First-principles data

Crystal & Symmetry & Method & Real part of the dielectric constant at a wavelength of 633 nm & Imaginary relative permittivity (2nk) at 633 nm \\
\hline
rhombohedral Ga1 Ru4 Sc1 Zr2 & R$\bar{3}$m, #166 & DFT-r2SCAN & 10 & 14 \\